Calculated properties

r2SCAN predicts that lanthanum sesquioxide (Pbcn, No. 60) has a unit cell volume (20 atoms) of 345.0 Å³ and a volume per atom of 17.25 Å³.